{"compound": "Sm6IO12", "space_group": "R-3", "method": "r²SCAN", "energy above hull [meV/atom]": 30, "density [g/cm³]": 7.19, "formation energy with spin-orbit coupling [eV/atom]": -3.062}
{"compound": "Rb3 Te6 U1 Y2", "space_group": "C2/m, #12", "method": "r2SCAN+rVV10", "energy above hull [meV/atom]": 2, "cohesive energy [eV/atom]": 4.20, "density [g/cm³]": 5.29, "formation energy with spin-orbit coupling [eV/atom]": -1.502}
{"compound": "O9 Sr4 Ta2", "space_group": "P-3c1, #165", "method": "r²SCAN", "energy above hull [meV/atom]": 42, "cohesive energy [eV/atom]": 6.48, "density [g/cm³]": 6.21, "formation energy with spin-orbit coupling [eV/atom]": -3.232}
{"compound": "Ag1 Cl4 Co1", "space_group": "P2/c, #13", "method": "r2SCAN+U+rVV10", "energy above hull [meV/atom]": 16, "density [g/cm³]": 3.83}